Simulation summary

According to PBE+D3(BJ), SrH2 (Fm-3m) has a unit cell volume of 196.0 Å³ and a number of formula units Z of 4. At the DFT-LDA level, germanium disulphide-II shows a unit cell volume of 264.1 Å³ and a number of atoms in the cell of 12. At the optB86b-vdW level, Ga4AsSb3 (No. 38) shows a unit cell volume (16 atoms) of 444.3 Å³. At the r²SCAN level, Ta2MoFe (No. 225) shows a unit cell volume (Z = 4) of 245.9 Å³. According to MACE-MPA-0 (machine-learned potential), wolframite-type magnesium wolframate has a unit cell volume (Z = 2) of 138.2 Å³. At the r2SCAN+rVV10 level, Zn3PBr2Cl (No. 6) shows a unit cell volume (Z = 1) of 175.6 Å³. According to GGA-PBE, HfZr3Se8 (No. 38) has a unit cell volume of 580.3 Å³ and a number of formula units Z of 2. At the GGA-PBEsol level, YPb2NbO6 (No. 38) shows a unit cell volume of 308.7 Å³, a number of atoms in the cell of 20 and a volume per atom of 15.43 Å³. At the GGA-PBEsol level, Sm6TaO12 (No. 148) shows a unit cell volume (hexagonal axes, 57 atoms) of 795.6 Å³. According to optB86b-vdW, LaPtP (No. 194) has a unit cell volume of 125.8 Å³ and a number of formula units Z of 2. According to PBE+D3(BJ), W2V2S3Se5 (No. 156) has a unit cell volume of 222.3 Å³ and a number of formula units Z of 1. At the GGA-PBEsol level, ScPd2Ga2 (P-3m1) shows a unit cell volume (5 atoms) of 86.28 Å³. According to SevenNet-0 (machine-learned potential), AlLuO3 (No. 156) has a unit cell volume (Z = 1) of 62.08 Å³. According to r2SCAN+rVV10, Tl2Ag2HfTe4 (C2/m) has a unit cell volume (Z = 2) of 522.9 Å³. At the r²SCAN level, Al2O2(TeO3) (No. 2) shows a unit cell volume (Z = 2) of 186.7 Å³. According to GGA-PBEsol, CaAgAl4Ge2 (R-3m) has a unit cell volume (hexagonal axes) of 482.3 Å³ and a number of formula units Z of 3. According to rev-vdW-DF2, RbAg2SbS4 (No. 154) has a unit cell volume (24 atoms) of 638.2 Å³ and a volume per atom of 26.59 Å³. According to HISS+SOC, Mg2CdHgSe4 (No. 82) has a unit cell volume (16 atoms) of 436.4 Å³. According to PET-OMat-S (machine-learned potential), silicon(IV) selenide (No. 122) has a unit cell volume (Z = 4) of 333.8 Å³ and a volume per atom of 27.82 Å³. At the LAK level, Mg2Si (P4/nmm) shows a unit cell volume of 117.6 Å³ and a number of formula units Z of 2. At the MACE-MPA-0 (machine-learned potential) level, HfPt7Si8 (Pm) shows a unit cell volume of 250.9 Å³, a number of formula units Z of 1 and a volume per atom of 15.68 Å³. At the PET-OMat-S (machine-learned potential) level, B3 magnesium selenide shows a unit cell volume of 215.9 Å³ and a number of atoms in the cell of 8. According to PET-OMat-S+D3(BJ) (machine-learned potential), Mg2Cd2Zn4Te5Se3 (No. 6) has a unit cell volume (16 atoms) of 458.0 Å³. At the r2SCAN+rVV10 level, K2SbAsSe4 (No. 5) shows a unit cell volume of 505.8 Å³ and a number of atoms in the cell of 16.